Sc₃ON₂ in Immm by DFT-r2SCAN => reflectivity difference ΔR between polarisations at λ = 633 nm 22 points, mean interband contribution to Im ε between 800 and 2500 nm 1.4, average 700–1350 nm optical absorption per particle volume for a small spherical nanoparticle in water 33.1 μm² per μm³, average 400–700 nm optical absorption per particle volume for a small spherical nanoparticle in water 16.5 μm² per μm³
cubic SrVO₃ by DFT-r2SCAN => reflectivity difference ΔR between polarisations at λ = 633 nm 0 points, mean interband contribution to Im ε between 800 and 2500 nm 0.143, average 700–1350 nm optical absorption per particle volume for a small spherical nanoparticle in water 21.7 μm² per μm³, average 400–700 nm optical absorption per particle volume for a small spherical nanoparticle in water 3.0 μm² per μm³
Li₃MgHf₈Zr₄N₁₆ in C2/m by DFT-r2SCAN => reflectivity difference ΔR between polarisations at λ = 633 nm 4 points, mean interband contribution to Im ε between 800 and 2500 nm 0.6, average 700–1350 nm optical absorption per particle volume for a small spherical nanoparticle in water 35.6 μm² per μm³, average 400–700 nm optical absorption per particle volume for a small spherical nanoparticle in water 8.9 μm² per μm³
intermetallic Cs₁₂K₃Au₄ in Im3̄m by DFT-r2SCAN => reflectivity difference ΔR between polarisations at λ = 633 nm 0 points